Compound; Space group; Theory; Wire-grid PER at 365 nm [dB]
GdCuSi₂; Cmcm; Meep, on r2SCAN; 30.3